Simulation summary

hexagonal Al3NiPdPtZr3 [#189] was studied in PBEsol, where its volume equals 17 Å³/atom.
Within r2SCAN, orthorhombic AlMgMn [#74] is found to have a bulk modulus of 70 GPa.
trigonal Ag6Au3BiSn2 [#156] was studied in PET-OMat-S (machine-learned potential), where its formation energy equals 0.0 eV/atom.
Within r2SCAN with HSE06 band edges, the V_As defect in arsenopyrite iron sulfarsenide (remark: further charges may be stable) is found to have a zero phonon line (hole capture at charge -1) of 0.73 eV, a relaxation energy (hole capture at charge -1) of 0.23 eV and an emission peak if radiative (hole capture at charge -1) of 0.49 eV.
Within r2SCAN, a neutral O vacancy in PbAl2O4 [Ama2] is found to have a change of the net moment by a vacancy of 0.00 μB.
trigonal WSeS (tungsten sulfoselenide) [#164] was studied in r2SCAN+rVV10, where its density equals 8.39 g/cm³, its energy above competing phases equals 13 meV/atom and its cohesive energy equals 5.48 eV/atom.
Within r2SCAN+U, Sc2TiVO6 [R3] is found to have a hole mass (in the ab plane) of 7.6 m_e and a hole mass (along c) of 4.2 m_e.
monoclinic Mg6SSe5 [#12] was studied in Boltzmann equation in r2SCAN+rVV10, where its mean width of the phonons, as a share of their frequency, at 300 K by the Boltzmann equation in r2SCAN equals 2.82 %.